SrNi<sub>2</sub>P<sub>2</sub> in Immm, orthorhombic by r²SCAN -> magnetic moment 0.00 μB/formula unit
rhodium sesquioxide in R-3c, rhombohedral by HSE -> magnetic moment 0.00 μB/formula unit
SrMnSeO<sub>6</sub> in P312, trigonal by GGA-PBEsol (remark: other calculations of this phase find no net moment) -> magnetic moment 3.00 μB/formula unit
Pb<sub>5</sub>Fe<sub>2</sub>O<sub>7</sub>Cl<sub>2</sub> in I4/mmm, tetragonal by r²SCAN+U+rVV10 -> magnetic moment 0.00 μB/formula unit
AgMn<sub>2</sub>InTe<sub>4</sub> in I-42m, tetragonal by GGA-PBE -> magnetic moment 0.00 μB/formula unit
Ca<sub>7</sub>Mg<sub>24</sub>BeO<sub>32</sub> in Cm, monoclinic by r²SCAN0 -> magnetic moment 0.00 μB/formula unit
Pt4In3Ga in Pmm2 by DFT-LDA -> magnetic moment 0.00 μB/formula unit
SnMo<sub>2</sub>Se<sub>5</sub> in P6<sub>3</sub>mc, hexagonal by r²SCAN+rVV10 -> magnetic moment 0.00 μB/formula unit
Rb<sub>7</sub>Au<sub>3</sub>W<sub>2</sub>O<sub>8</sub> in Cm, monoclinic by r²SCAN+rVV10 -> magnetic moment 0.00 μB/formula unit
NaVO<sub>2</sub> in C2/m, monoclinic by r²SCAN (remark: other calculations of this phase find no net moment) -> magnetic moment 2.0 μB/formula unit
Pd<sub>3</sub>Ga in I4/mmm, tetragonal by r²SCAN -> magnetic moment 0.00 μB/formula unit
ZrVTe4 in P21/m by r²SCAN+rVV10 -> magnetic moment 0.00 μB/formula unit
MnCd<sub>3</sub>O<sub>4</sub> in P4/mmm, tetragonal by WC -> magnetic moment 0.00 μB/formula unit
Ga<sub>3</sub>Te<sub>2</sub> in P-3m1, trigonal by r²SCAN+rVV10 -> magnetic moment 0.00 μB/formula unit
MoSi2-type FeAl<sub>2</sub> in I4/mmm, tetragonal by r²SCAN -> magnetic moment 0.00 μB/formula unit
B2 CuTi by r²SCAN -> magnetic moment 0.95 μB/formula unit
Ti<sub>8</sub>C<sub>4</sub>O<sub>3</sub> in C2/m, monoclinic by r²SCAN -> magnetic moment 0.00 μB/formula unit
K3AsS4 in I-43m by HSEsol -> magnetic moment 0.00 μB/formula unit
CoNiCuAl in I-4m2, tetragonal by LAK (remark: another spin order may be lower) -> magnetic moment 2.01 μB/formula unit
FeCo47Si23B in Pm by r²SCAN -> magnetic moment 39.72 μB/formula unit
Sr<sub>4</sub>Mn<sub>7</sub>As<sub>6</sub>Se<sub>2</sub> in Cm, monoclinic by r²SCAN+rVV10 (remark: the magnetic order is undecided) -> magnetic moment 0.00 μB/formula unit
NbAu<sub>2</sub> in P6/mmm, hexagonal by r²SCAN -> magnetic moment 0.00 μB/formula unit
Cs<sub>2</sub>MnTe<sub>2</sub> in Ibam, orthorhombic by TASK (remark: other calculations of this phase find no net moment) -> magnetic moment 5.0 μB/formula unit
TiVO<sub>4</sub> in Pmmm, orthorhombic by GGA-PBE (remark: another spin order may be lower) -> magnetic moment 1.00 μB/formula unit